Calculated properties

[DD-RSH-CAM] lithium metagermanate (space group Cmc2₁, No. 36), vacant oxygen site (VO), Wyckoff 8b, (x, y, z) = (0.15, 0.18, 0.4) (remark: further charges may be stable): (+2/0) CTL above the VBM = 4.06 eV, (+2/0) CTL below the CBM = 4.03 eV
[hybrid DFT (HSE06)] wolframite-type indium vanadate, cobalt substitutional on indium (Co_In) (remark: further charges may be stable): (0/-1) CTL above the VBM = 1.45 eV, (0/-1) CTL below the CBM = 1.58 eV
[PBE0] monoclinic hafnium oxide, complex formed by a magnesium substitutional on hafnium and a silicon substitutional on hafnium (MgHf–SiHf) (remark: some electrons of Mg_Hf–Si_Hf(-3) may be the host's own): (-2/-3) CTL above the VBM = 5.41 eV
[r²SCAN with HSE06 band edges] sodalite-type tetracalcium trialuminate, vacant oxygen site (VO), Wyckoff site 2a, x = 0, y = 0, z = 0 (remark: further charges may be stable): (+2/+1) CTL above the VBM = 1.69 eV, (+2/+1) CTL below the CBM = 3.88 eV, (+1/0) CTL above the VBM = 3.80 eV, (+1/0) CTL below the CBM = 1.76 eV